{"compound": "Na8ZnMn2O3F8", "space_group": "P3m1", "method": "r2SCAN+U", "cell volume V (Z = 1) [Å³]": 272.6, "volume per atom [Å³]": 12.39}
{"compound": "Ba5Nb5O14", "space_group": "P2/m", "method": "DFT-r2SCAN", "cell volume V [Å³]": 344.2, "number of atoms in the cell": 24}
{"compound": "Li5PbGa3F18", "space_group": "P321", "method": "r2SCAN+rVV10", "cell volume V (Z = 1) [Å³]": 294.8, "volume per atom [Å³]": 10.92}
{"compound": "LuSbPo3", "space_group": "Pnma", "method": "r2SCAN+rVV10", "cell volume V [Å³]": 732.2, "number of atoms in the cell": 20, "volume per atom [Å³]": 36.61}
{"compound": "PbS (lead(II) sulfide)", "space_group": "I4/mmm", "method": "r2SCAN+rVV10", "cell volume V (4 atoms) [Å³]": 105.2, "volume per atom [Å³]": 26.29}
{"compound": "ordered Ge0.5Sn0.5O", "space_group": "P21/m", "method": "DFT-PBEsol", "cell volume V [Å³]": 125.0, "number of atoms in the cell": 8}
{"compound": "CaGaNO", "space_group": "Pca21", "method": "DFT-PBEsol", "cell volume V [Å³]": 222.1, "number of formula units Z": 4}
{"compound": "SrSn5", "space_group": "P6/mmm", "method": "DFT-HSE06", "cell volume V (6 atoms) [Å³]": 172.0}
{"compound": "Cs2RbPF6", "space_group": "Fm-3m", "method": "HSE12s+SOC", "cell volume V [Å³]": 810.8, "number of formula units Z": 4}
{"compound": "Ti4Ta2Ge5", "space_group": "Ibam", "method": "DFT-r2SCAN", "cell volume V (Z = 4) [Å³]": 715.0, "volume per atom [Å³]": 16.25}
{"compound": "Hf4PbGe", "space_group": "I422", "method": "TM", "cell volume V (Z = 2) [Å³]": 248.0}
{"compound": "MgAg2CoF7", "space_group": "Ima2", "method": "PBE+U", "cell volume V [Å³]": 590.9, "number of atoms in the cell": 44}
{"compound": "Ga4PN3", "space_group": "P-43m", "method": "DFT (LDA)", "cell volume V (8 atoms) [Å³]": 104.0}
{"compound": "LaPdGaSi", "space_group": "R3m", "method": "DFT-r2SCAN", "cell volume V (hexagonal axes, Z = 3) [Å³]": 249.0, "volume per atom [Å³]": 20.75}
{"compound": "Ti2Ge3Si", "space_group": "Pmma", "method": "DFT-PBEsol", "cell volume V [Å³]": 182.9, "number of atoms in the cell": 12}
{"compound": "VHf2Se6", "space_group": "P-3m1", "method": "DFT (LDA)", "cell volume V [Å³]": 193.0, "number of atoms in the cell": 9}